First-principles data

With r2SCAN, we obtain for defect chalcopyrite mercury thiogallate a volumetric mass density of 4.85 g/cc and a ΔE vs. competing phases of -30 meV per atom. When HgGa2S4 (I-4) is measured, the density is 5 g/cm³ (defect chalcopyrite). Calculations on monoclinic rubidium manganese iodide (RbMn2I5) (#5) with r2SCAN yield a volumetric mass density of 3.97 g/cc and an E_coh of 2.70 eV/atom.